## K2Cr2TiSe6 (No. 12)
r2SCAN+rVV10 results
formation energy: -1.19 eV/atom

## MgFe2O3 (No. 12)
optPBE-vdW results
remark: not the ground state
density of states within about 0.4 eV of the Fermi level: 0.554 states/eV per atom
largest spin moment on one atom: 3.383 μB